Simulation summary

Ba2SmMgN3 [P-1]; DFT-r2SCAN (remark: 4f moments left out); magnetic moment: 0.00 μB/atom
LaCuF6 [#148]; WC; magnetic moment: 0.00 μB/atom